When the (10-14) surface of PrPaC2 in R-3m is calculated with r²SCAN (remark: on (10−14), next to C, Pa and Pr, at a higher saddle than the lowest, with the bond at 1.87 Å), the r2SCAN transition-state energy for N2 dissociation is 0.40 eV.
When an YPaC2(10-14) slab in R-3m is calculated with r²SCAN (remark: on (10−14), next to C and Pa, at a higher saddle than the lowest, with the bond at 1.21 Å), the r2SCAN transition-state energy for N2 dissociation is 0.68 eV.